Computed values

Task: estimate the DFT (r2SCAN) result for Ca3C3S (space group Cm).
Answer: cell volume V 260.4 Å³, number of atoms in the cell 14 and volume per atom 18.60 Å³

Q: What does r2SCAN+D3(BJ) give for C20H28Se4 (space group P-1)?
A: The cell volume V (52 atoms) is 511.9 Å³ and the volume per atom is 9.845 Å³.

Task: estimate the DFT (r2SCAN) result for BeTa3N (space group Cmcm).
Answer: cell volume V (20 atoms) 262.6 Å³ and volume per atom 13.13 Å³

Q: What does DFT (r2SCAN) give for AgNi3Co2 (space group P4/mmm)?
A: The cell volume V (Z = 1) is 70.57 Å³.